Computed values

Q: What does r2SCAN give for MgZnO2 (space group R-3m, #166)?
A: The structural energy difference relative to the Pmmn form is 0.58 meV per atom.